Experimental results

Experiments find that CaRuO3 (polycrystal) has a Sommerfeld coefficient of 84 mJ/(mol K²). Experiments find that CeSn3 has a Sommerfeld coefficient of 42 mJ/(mol K²). Experiments find that CeRhIn5 (approximate value, ambient pressure) has a Sommerfeld coefficient of 56 mJ/(mol K²). Experiments find that U (orthorhombic) has a Sommerfeld coefficient of 11 mJ/(mol K²). Experiment gives La a Sommerfeld coefficient of 10 mJ/(mol K²). Experiment gives Ag (data above 1 K) a Sommerfeld coefficient of 0.65 mJ/(mol K²). Experiment gives CePd2In (electronic C/T well below Neel temperature, antiferromagnetic state) a Sommerfeld coefficient of 136.8 mJ/(mol K²). Experiment gives Ti0.7287Nb0.2656Mn0.0057 (Im-3m, bcc, beta-annealed and quenched) a Sommerfeld coefficient of 8.46 mJ/(mol K²). Experiments find that Li (low temperature) has a Sommerfeld coefficient of 1.7 mJ/(mol K²). Experiments find that YbBiPt (low temperature, heavy-fermion) has a Sommerfeld coefficient of 8100 mJ/(mol K²). Experiment gives PrFe4P12 (filled skutterudite, in 6 T magnetic field, field-induced heavy-fermion state, approximate) a Sommerfeld coefficient of 1401 mJ/(mol K²). Experiment gives Ti0.2Ta0.8S2 (powder, linear fit; points deviate upward at low T) a Sommerfeld coefficient of 0.999 mJ/(mol K²).